TiW (Pm-3m) was studied in DFT (PBE), where its volume of the unit cell equals 32.10 Å³ and its number of atoms in the cell equals 2.
Ca2NCl (R-3m) was studied in PET-OMat-S (machine-learned potential), where its unit cell volume (hexagonal axes) equals 232.4 Å³ and its number of atoms in the cell equals 12.